Calculations on KMg2Cd2Sb3 in R-3m with HSE06 hybrid DFT yield a calculated direct band gap of 0.818 eV and a m_h* (harmonic average over directions) of 0.141 m0.
Calculations on the (001) surface of RbBS3 in P21/c (8.4 Å film) with r2SCAN+D3(BJ) yield a calculated direct band gap of 2.607 eV.
With HSE06 hybrid DFT, we obtain for PbSrAsBr in R3m, no. 160 (on the lattice of PbSrPBr) a calculated direct band gap of 1.902 eV and a median optical transition energy of 4.625 eV.
Calculations on BiAlO3 in P21/m with RS-DDH yield a calculated direct band gap of 4.510 eV.